First-principles data

C2 Fe1 Nb4 (space group Cmcm) was studied in DFT-r2SCAN, where its Fermi-level DOS projected onto Nb 4d orbitals (per eV per Nb atom) equals 0.49, its Fermi-level DOS projected onto Fe 3d orbitals (per eV per Fe atom) equals 0.71 and its Fermi-level DOS projected onto C 2p orbitals (per eV per C atom) equals 0.086. Within DFT-r2SCAN, Mg1 Pd7 Si2 (space group I4/mmm) is found to have a Fermi-level DOS projected onto Pd 4d orbitals (per eV per Pd atom) of 0.14 and a Fermi-level DOS projected onto Si 3p orbitals (per eV per Si atom) of 0.26. Within DFT-r2SCAN, LaAuGa3 (space group I-4m2) is found to have a Fermi-level DOS projected onto La 5d orbitals (per eV per La atom) of 0.45, a Fermi-level DOS projected onto La 4f orbitals (per eV per La atom) of 0.084, a Fermi-level DOS projected onto Au 5d orbitals (per eV per Au atom) of 0.070, a Fermi-level DOS projected onto Ga 4s orbitals (per eV per Ga atom) of 0.026 and a Fermi-level DOS projected onto Ga 4p orbitals (per eV per Ga atom) of 0.19. As2 Ba1 Li1 Rh2 (space group P$\bar{3}$m1) was studied in DFT-r2SCAN, where its Fermi-level DOS projected onto Ba 5d orbitals (per eV per Ba atom) equals 0.47, its Fermi-level DOS projected onto Rh 4d orbitals (per eV per Rh atom) equals 0.57, its Fermi-level DOS projected onto As 4s orbitals (per eV per As atom) equals 0.034 and its Fermi-level DOS projected onto As 4p orbitals (per eV per As atom) equals 0.36. Within DFT-r2SCAN, Ag1 Au2 La4 Rh1 (space group R$\bar{3}$m) is found to have a Fermi-level DOS projected onto La 5d orbitals (per eV per La atom) of 1.09, a Fermi-level DOS projected onto La 4f orbitals (per eV per La atom) of 0.13, a Fermi-level DOS projected onto Rh 4d orbitals (per eV per Rh atom) of 0.37, a Fermi-level DOS projected onto Ag 4d orbitals (per eV per Ag atom) of 0.083 and a Fermi-level DOS projected onto Au 5d orbitals (per eV per Au atom) of 0.089. Within DFT-r2SCAN, tantalum diboride (space group I4$_{1}$/amd) is found to have a Fermi-level DOS projected onto Ta 5d orbitals (per eV per Ta atom) of 0.62 and a Fermi-level DOS projected onto B 2p orbitals (per eV per B atom) of 0.12. Ca1 La1 Y1 (space group I4mm) was studied in DFT-r2SCAN, where its Fermi-level DOS projected onto Ca 3d orbitals (per eV per Ca atom) equals 0.62, its Fermi-level DOS projected onto La 5d orbitals (per eV per La atom) equals 0.93, its Fermi-level DOS projected onto La 4f orbitals (per eV per La atom) equals 0.077 and its Fermi-level DOS projected onto Y 4d orbitals (per eV per Y atom) equals 0.98. Within DFT-r2SCAN, HfZr2O (space group Pnna) is found to have a Fermi-level DOS projected onto Hf 5d orbitals (per eV per Hf atom) of 0.43, a Fermi-level DOS projected onto Zr 4d orbitals (per eV per Zr atom) of 0.52 and a Fermi-level DOS projected onto O 2p orbitals (per eV per O atom) of 0.028. Within DFT-r2SCAN, Ca2 Fe6 P5 (space group I4/mmm) is found to have a Fermi-level DOS projected onto Ca 3d orbitals (per eV per Ca atom) of 0.090, a Fermi-level DOS projected onto Fe 3d orbitals (per eV per Fe atom) of 0.54 and a Fermi-level DOS projected onto P 3p orbitals (per eV per P atom) of 0.14. Within r2SCAN+rVV10, TiSnS3 (space group P21/m) is found to have a Fermi-level DOS projected onto Ti 3d orbitals (per eV per Ti atom) of 0.67, a Fermi-level DOS projected onto Sn 5s orbitals (per eV per Sn atom) of 0.030, a Fermi-level DOS projected onto Sn 5p orbitals (per eV per Sn atom) of 0.029 and a Fermi-level DOS projected onto S 3p orbitals (per eV per S atom) of 0.056. Within DFT-r2SCAN, YbMgSi (space group Pnma) is found to have a Fermi-level DOS projected onto Yb 5d orbitals (per eV per Yb atom) of 0.23, a Fermi-level DOS projected onto Yb 4f orbitals (per eV per Yb atom) of 1.76 and a Fermi-level DOS projected onto Si 3p orbitals (per eV per Si atom) of 0.14. Co1 Mo1 Ni3 (space group Cm) was studied in DFT-r2SCAN, where its Fermi-level DOS projected onto Mo 4d orbitals (per eV per Mo atom) equals 0.64, its Fermi-level DOS projected onto Co 3d orbitals (per eV per Co atom) equals 1.04 and its Fermi-level DOS projected onto Ni 3d orbitals (per eV per Ni atom) equals 0.73. Within DFT-r2SCAN, Nb1 Pt8 Zn2 (space group C2/m) is found to have a Fermi-level DOS projected onto Nb 4d orbitals (per eV per Nb atom) of 0.91, a Fermi-level DOS projected onto Pt 5d orbitals (per eV per Pt atom) of 0.74 and a Fermi-level DOS projected onto Zn 3d orbitals (per eV per Zn atom) of 0.015. B1 Bi1 Zr3 (space group Cmcm) was studied in DFT-r2SCAN, where its Fermi-level DOS projected onto Zr 4d orbitals (per eV per Zr atom) equals 0.69, its Fermi-level DOS projected onto B 2p orbitals (per eV per B atom) equals 0.14, its Fermi-level DOS projected onto Bi 6s orbitals (per eV per Bi atom) equals 0.005 and its Fermi-level DOS projected onto Bi 6p orbitals (per eV per Bi atom) equals 0.11. Within DFT-r2SCAN, Mo1 Pt6 Ta1 (space group Pmm2) is found to have a Fermi-level DOS projected onto Ta 5d orbitals (per eV per Ta atom) of 0.35, a Fermi-level DOS projected onto Mo 4d orbitals (per eV per Mo atom) of 1.13 and a Fermi-level DOS projected onto Pt 5d orbitals (per eV per Pt atom) of 0.33. Within DFT-r2SCAN, Ba3 Ga4 Pd2 (space group P$\bar{6}$m2) is found to have a Fermi-level DOS projected onto Ba 5d orbitals (per eV per Ba atom) of 0.63, a Fermi-level DOS projected onto Pd 4d orbitals (per eV per Pd atom) of 0.23, a Fermi-level DOS projected onto Ga 4s orbitals (per eV per Ga atom) of 0.021 and a Fermi-level DOS projected onto Ga 4p orbitals (per eV per Ga atom) of 0.67.